{"compound": "NiCu3Al4", "space_group": "P4/mmm", "method": "r2SCAN meta-GGA", "interband ε2 (3 eV)": 14, "interband ε2 (5 eV)": 6.8}
{"compound": "InP–In0.875Al0.125As heterointerface on a (110) InP substrate", "method": "HSE06 + spin-orbit coupling", "electron barrier from the first layer into the second [eV]": -0.224, "hole barrier from the first layer into the second [eV]": -0.536, "theoretical first layer's gap [eV]": 1.38, "theoretical second layer's gap [eV]": 0.625}
{"compound": "ZnBe2Te3", "space_group": "Cc", "method": "r2SCAN meta-GGA", "net magnetic moment [μB per atom]": 0.00}
{"compound": "CsHgBr2", "space_group": "I-42m", "method": "r²SCAN+rVV10", "energy above hull [meV/atom]": 36, "cohesive energy [eV/atom]": 2.36, "density [g/cm³]": 5.47, "formation energy with spin-orbit coupling [eV/atom]": -1.237}
{"compound": "Heusler Co2TiSn", "space_group": "Fm-3m", "system": "(111) surface, ending in half a plane of Ti over Co", "method": "r2SCAN meta-GGA", "surface energy [J/m²]": 2.56}
{"compound": "Sr2FeTaO6", "space_group": "P21/c", "system": "at 300 K", "method": "r²SCAN+U", "lattice thermal conductivity within one 100 nm grain (a) [W/(m K)]": 3.1, "lattice thermal conductivity within one 100 nm grain (b) [W/(m K)]": 3.1, "lattice thermal conductivity within one 100 nm grain (c) [W/(m K)]": 2.8}
{"compound": "Cs2LiScCl6", "space_group": "R-3m", "method": "r²SCAN+rVV10", "isochoric specific heat at 298 K [J/(g K)]": 0.445}
{"compound": "SnSiO4", "space_group": "I-42m", "method": "r²SCAN+rVV10", "theoretical least direct gap [eV]": 2.64}
{"compound": "ZrSi on InGaAs2(001)", "method": "r²SCAN with HSE06 band edges", "remark": "this method failed a lab check: a barrier's change between two contacts on one III–V crystal; this method failed a lab check: a barrier's change between two nitrides or other such compounds on Si or Ge", "electron barrier [eV]": -0.14, "hole barrier [eV]": 0.66}
{"compound": "Sb (0001) contact to AlN (11-20)", "method": "r²SCAN+rVV10 with HSE06 band edges", "remark": "this method failed a lab check: a barrier's change between two metals on one substrate", "electron barrier [eV]": 3.18, "hole barrier [eV]": 2.46}
{"compound": "Tl3Pb2NpSe6", "space_group": "C2/m", "method": "r²SCAN+rVV10", "electrons per atom (filled shells, Np 6d)": 2.5, "electrons per atom (filled shells, Np 5f)": 3.9, "band centre from the valence band top (filled shells, Np 5f) [eV]": -0.95, "electrons per atom (filled shells, Se 4p)": 4.4, "band centre from the valence band top (filled shells, Se 4p) [eV]": -1.91}
{"compound": "Ag5ZnGa2", "space_group": "Immm", "method": "r2SCAN meta-GGA", "unscreened plasma energy of free electrons [eV]": 6.95, "least unscreened plasma energy over polarisations [eV]": 5.90, "lowest plasmon [eV]": 9.46, "plasmonic quality −ε1/ε2 at 633 nm": 1.1, "sunlight absorbed by an opaque piece [%]": 20, "daylight through a 10 nm film [%]": 22}
{"compound": "La2BiO2", "space_group": "Cmce", "system": "temperature: 300, bands: hse06", "method": "Boltzmann transport with scattering in proportion to the density of states (r²SCAN's bands fitted to HSE06's, with spin-orbit coupling)", "Seebeck coefficient without doping at 300 K, with scattering in proportion to the density of states [μV/K]": 321}
{"compound": "Cs2K2ZnP2", "space_group": "R-3m", "method": "HSE06 hybrid DFT", "theoretical smallest direct gap [eV]": 1.892}
{"compound": "In2CrF4", "space_group": "P2/m", "method": "r²SCAN+U+rVV10", "mean Bader charge (In) [e]": 0.78, "mean Bader charge (Cr) [e]": 1.65, "mean Bader charge (F) [e]": -0.80}
{"compound": "BaMg2Au2", "space_group": "I4/mmm", "method": "PET-OMAD-S (machine-learned potential)", "volume [Å³ per atom]": 24.5}
{"compound": "Ti3MoB4", "space_group": "Pm", "method": "r2SCAN meta-GGA", "shear modulus [GPa]": 205, "Young's modulus [GPa]": 480, "Poisson ratio": 0.17, "density [g/cm³]": 5.64, "hydrostatic bulk modulus [GPa]": 243, "universal anisotropy index": 0.09}
{"compound": "BiAsO3", "space_group": "Pna21", "method": "r2SCAN meta-GGA", "net magnetic moment [μB per atom]": 0.00}
{"compound": "BaP2O4H4", "space_group": "Ccce", "method": "DD-RSH-CAM", "theoretical widest gap near the Fermi level [eV]": 8.913, "theoretical gap between filled and empty levels [eV]": 8.913}
{"compound": "A7 phosphorus", "space_group": "R-3m", "system": "at T = 600 K", "method": "r²SCAN+rVV10", "remark": "metallic, and in good metals electrons carry most of the heat; by r2SCAN, their part is 19 W/(m K) at 300 K; the lattice part leaves out scattering by electrons, so may be too high", "lattice thermal conductivity (a) [W/(m K)]": 15, "lattice thermal conductivity (b) [W/(m K)]": 15, "lattice thermal conductivity (c) [W/(m K)]": 4.8}
{"compound": "Na5RhO4", "space_group": "C2/m", "method": "r2SCAN meta-GGA", "mean electron effective mass [electron masses]": 24.00}
{"compound": "TiV14W", "space_group": "Cmmm", "method": "r2SCAN meta-GGA", "net magnetic moment [μB per atom]": 0.09}
{"compound": "Sr2GeN2", "space_group": "Cmce", "method": "r²SCAN + spin-orbit coupling", "remark": "The undoped crystal's own electrons and holes change the coefficient by 10 μV/K or more up to 10²⁰ per cm³ at 300 K, up to 10²⁰ at 600 K and up to 10²⁰ at 900 K, and the second set's often at heavier doping and lower temperature too. Those values, of which some even have their sign reversed, hang on the overlap, and on giving electrons and holes the same relaxation time. r2SCAN can close a real gap. HSE06 gives these bands a gap of 0.01 eV", "undoped Seebeck coefficient (300 K) [μV/K]": -10, "undoped Seebeck coefficient (600 K) [μV/K]": -19, "undoped Seebeck coefficient (900 K) [μV/K]": -20}
{"compound": "Ti3Fe2Cu", "space_group": "P4/mmm", "method": "r2SCAN meta-GGA", "states at the Fermi level [per eV per atom]": 0.77}